crystal & space group & system & method & result \\
\hline
Ga₂B₃P₅ & Imm2, #44 & - & DFT-r2SCAN & average linear thermal expansion coefficient at room temperature 3.784 ×10⁻⁶ K⁻¹; Gruneisen gamma at room temperature 0.697; CP(T = 300 K) 180.4 J/(mol K); S(298.15 K) 163.1 J/(mol K) \\
CoCu₂O₃ & Pmmn, #59 & - & r2SCAN+U & 50 K vibrational entropy 7.8 J/(mol K); 100 K vibrational entropy 32.4 J/(mol K); 200 K vibrational entropy 85.8 J/(mol K); 298 K vibrational entropy 130.2 J/(mol K); 600 K vibrational entropy 223.8 J/(mol K); 1000 K vibrational entropy 297.6 J/(mol K) \\
CoPdNi2 & R3m & - & PBEsol+DMFT & γel 74.00 mJ/(mol K²) \\
CrCo3 & Pm-3m & (111) surface, 8.0 Å film & PBEsol+DMFT & γel 22.980 mJ/(mol K²) \\
Ir₄Al₃Sc & Im3̄m, #229 & - & PET-OMAD-S (machine-learned potential) & average linear thermal expansion coefficient at room temperature 7.589 ×10⁻⁶ K⁻¹; Gruneisen gamma at room temperature 1.839; CP(T = 300 K) 182.08 J/(mol K); S(298.15 K) 221.84 J/(mol K) \\
Nb₂MgB₆ & P6/mmm, #191 & - & PBEsol+DMFT & γel 4.122 mJ/(mol K²) \\
InIrZrMg & F4̄3m, #216 & - & DFT-r2SCAN & Cv(50 K) 30.4 J/(mol K); Cv(100 K) 62.8 J/(mol K); Cv(200 K) 86.4 J/(mol K); Cv(298 K) 93.2 J/(mol K); Cv(600 K) 98.0 J/(mol K); Cv(1000 K) 99.2 J/(mol K) \\
Al₃ZnSc₄ & R3̄m, #166 & - & DFT-r2SCAN & hull distance 1 meV/atom; crystal binding energy relative to isolated atoms 4.01 eV atom⁻¹; electronic DOS g(EF) 0.43 per eV per atom; bare linear specific-heat coefficient γb 8.16 mJ/(mol K²); theoretical density 3.56 g/cm^3 \\
IrRh₆Fe & P4/mmm, #123 & - & DFT-r2SCAN & hull distance 23 meV/atom; crystal binding energy relative to isolated atoms 5.61 eV atom⁻¹; electronic DOS g(EF) 0.82 per eV per atom; bare linear specific-heat coefficient γb 15.44 mJ/(mol K²); theoretical density 13.16 g/cm^3; ΔHf (incl. SOC) -0.064 eV atom⁻¹ \\
Fe6GaAl & P4/mmm & - & DFT-r2SCAN & hull distance 7 meV/atom; crystal binding energy relative to isolated atoms 4.45 eV atom⁻¹; electronic DOS g(EF) 0.40 per eV per atom; bare linear specific-heat coefficient γb 7.44 mJ/(mol K²); theoretical density 7.42 g/cm^3 \\
InAuPtPd & F4̄3m, #216 & - & DFT-r2SCAN & hull distance 51 meV/atom; crystal binding energy relative to isolated atoms 4.28 eV atom⁻¹; electronic DOS g(EF) 0.37 per eV per atom; bare linear specific-heat coefficient γb 3.48 mJ/(mol K²); theoretical density 15.13 g/cm^3; ΔHf (incl. SOC) -0.368 eV atom⁻¹ \\
HfFe2Ge & Fm-3m & (110) surface, 4.2 Å film & PBEsol+DMFT & γel 35.808 mJ/(mol K²) \\
GaHg₂AgS₄ & I4̄2m, #121 & - & DFT-r2SCAN & Cv(50 K) 77.6 J/(mol K); Cv(100 K) 124.0 J/(mol K); Cv(200 K) 170.4 J/(mol K); Cv(298 K) 184.8 J/(mol K); Cv(600 K) 196.0 J/(mol K); Cv(1000 K) 198.4 J/(mol K) \\
PtV₂C & R3̄m, #166 & - & DFT-r2SCAN & hull distance 32 meV/atom; crystal binding energy relative to isolated atoms 6.29 eV atom⁻¹; electronic DOS g(EF) 0.56 per eV per atom; bare linear specific-heat coefficient γb 5.28 mJ/(mol K²); theoretical density 10.93 g/cm^3; ΔHf (incl. SOC) -0.625 eV atom⁻¹ \\
Y2GeO5 & P21/c & - & DFT-r2SCAN & Cv(50 K) 20.8 J/(mol K); Cv(100 K) 64.0 J/(mol K); Cv(200 K) 122.4 J/(mol K); Cv(298 K) 152.8 J/(mol K); Cv(600 K) 184.8 J/(mol K); Cv(1000 K) 193.6 J/(mol K) \\
Cr₅La₄SrO₁₅ & C2/m, #12 & - & r2SCAN+U & hull distance 27 meV/atom; electronic DOS g(EF) 0.50 per eV per atom; bare linear specific-heat coefficient γb 29.5 mJ/(mol K²); theoretical density 6.57 g/cm^3 \\